First-principles data

We ran GW (G₀W₀@PBEsol) on GaAl4BP6 (Cm) and found that its calculated band gap is 1.80 eV.

We ran r2SCAN+rVV10 on P63/mmc MoS2(0001) on Fdd2 PdF4(110), fit 2 and found that its W_sep is 0.472 J/m2, its shortest interfacial contact distance is 2.68 angstrom and its interface dipole potential is -3.18 eV.

We ran r2SCAN on CaMg2Cu3 (P63/mmc) and found that its real part of the relative permittivity at 633 nm is -16 and its Im(ε) at 633 nm is 8.7.

When Al substituting for Fe in Hf3FeN (Cmcm) (1 in 6) is calculated with r2SCAN+rVV10, the D(E) averaged from about 0.4 eV below to about 0.4 eV above E_F is 0.559 states/eV per atom.

When C on Si's site next to a vacancy of Si in 3C-SiC (F-43m) is calculated with r2SCAN (remark: C_Si–v_Si(+1) can rearrange into a lower defect; C_Si–v_Si can rearrange into a lower defect; v_Si(+1) can rearrange into a lower defect; v_Si can rearrange into a lower defect), the binding energy of the complex for C_Si× + V_Si• → (C_Si–V_Si)• (energy cost of separating the pair) is 0.58 eV.

We ran WC on YPtAs (No. 186) and found that its atomic volume is 19.8 Å^3/atom.

We ran HSE06 on K2Cu2PaS4 (C2/m) and found that its calculated band gap is 1.47 eV.

When Rb2SnAs2 (No. 72) is calculated with an optimally tuned hybrid with spin-orbit coupling, the calculated band gap is 1.90 eV.

When Cu3Pt4O12 (No. 204) is calculated with r2SCAN, the E_form is -0.57 eV atom⁻¹.

When Na2Cu(SeO4)2 (No. 2) is calculated with HSE06, the calculated minimum vertical gap between the valence and conduction bands is 4.68 eV.

When Ni15CuGe4 (No. 123) is calculated with r2SCAN, the ρ × λ (worst axis) is 43.3 ×10⁻¹⁶ Ω m² and the current spin polarisation P is 11 %.

When ZnO (P63mc) is measured, the electronic permittivity is 3.7 and the refractive index is 2 (visible). When ZnO (P42/mnm) is calculated with LDA+U, the lowest zone-center optical phonon frequency (negative if imaginary) is 49.87 1/cm, the average high-frequency dielectric constant is 4.042 and the n_∞ (orientational average) is 2.010.